DFT results

Crystal & Space group & Theory & Result \\
\hline
TiSiO4 & Cmmm & DFT-PBEsol & unit cell volume 109.2 Å³; number of atoms in the cell 12 \\
CsNa2GaF6 & R3 & DFT-r2SCAN & unit cell volume (hexagonal axes, Z = 3) 467.1 Å³ \\